## Ir$_5$Zr$_3$ (space group Cmmm)
r2SCAN meta-GGA results
energy above the convex hull: 37 meV atom⁻¹
crystal binding energy relative to isolated atoms: 7.44 eV per atom
density of states at the Fermi level: 0.42 per eV per atom
bare Sommerfeld coefficient: 8.00 mJ/(mol K²)
volumetric mass density: 15.38 g/cm³
heat of formation with spin-orbit effects included: -0.837 eV per atom